DFT results

Crystal	Symmetry	Case	Method	Remark	Cleaving energy [J/m2]
CdSiS3	No. 156	2D sheet, N = 2 layers	r2SCAN+D3(BJ)	doubtful: it includes the strain energy of another functional's geometry	0.40
3R-MoSSe	-	2D sheet, N = 3 layers	PBE+D3(BJ)	-	0.63
3R graphite (carbon)	-	2D sheet, 1 monolayer	r2SCAN+rVV10	-	0.36
Hf3ZrS8	P2/m	sheet, 1 layer	PBE+D3(BJ)	-	0.40
rhombohedral Sb2Se3	R-3m	sheet, 3 layers	PBE+D4	-	0.40
Hf3Zr2S10	No. 12	2D sheet, N = 2 layers	PBE+D3(BJ)	-	0.42
GeBiInTe4	No. 160	2D sheet, N = 2 layers	rev-vdW-DF2	-	0.38
beta-GaSe	P63/mmc	sheet, 3 layers	DFT (LDA)	-	0.17
PbHgTe2	No. 160	2D sheet, N = 2 layers	PET-OMat-S+D3(BJ) (machine-learned potential)	-	0.35
β-zirconium nitride chloride	-	2D sheet, N = 2 layers	PET-MAD-S 1.6+D3(BJ) (machine-learned potential)	-	0.27
1T-HfSe2	P-3m1	sheet, 4 layers	PET-OMat-S+D3(BJ) (machine-learned potential)	-	0.45
SnPtS2Se2	No. 6	2D sheet, 1 monolayer	SevenNet-l3i5+D3(BJ) (machine-learned potential)	-	0.48